First-principles data

We ran r²SCAN on cubic Fe1 Mn3 (Pm-3m, #221) and found that its mean linear thermal expansion coefficient at 300 K is 9.064 10⁻⁶/K, its mean Grüneisen parameter at 300 K is 2.189, its heat capacity at constant pressure at 300 K is 97.76 J/(mol K) and its entropy at 298.15 K is 113.72 J/(mol K). In the lab, SrBr2 (P4/n) shows a heat capacity of 75.3 J/(mol K) (298 K) and a standard entropy of 135.1 J/(mol K) (298 K). When β-SrBr2 (Fm-3m) is calculated with GGA-PBEsol, the mean linear thermal expansion coefficient at 300 K is 24.78 10⁻⁶/K, the mean Grüneisen parameter at 300 K is 1.890, the heat capacity at constant pressure at 300 K is 76.56 J/(mol K) and the entropy at 298.15 K is 140.28 J/(mol K). When Nb3Rh (Pm-3n) is calculated with r²SCAN, the mean linear thermal expansion coefficient at 300 K is 5.627 10⁻⁶/K, the mean Grüneisen parameter at 300 K is 1.541, the heat capacity at constant pressure at 300 K is 97.28 J/(mol K) and the entropy at 298.15 K is 132.40 J/(mol K). We ran GGA-PBEsol on K3La2YTe6 (C2/m) and found that its mean linear thermal expansion coefficient at 300 K is 18.34 10⁻⁶/K, its mean Grüneisen parameter at 300 K is 1.366, its heat capacity at constant pressure at 300 K is 300.0 J/(mol K), its entropy at 298.15 K is 551.5 J/(mol K), its mean electronic relative permittivity is 6.667 and its long-wavelength refractive index (mean over directions) is 2.582.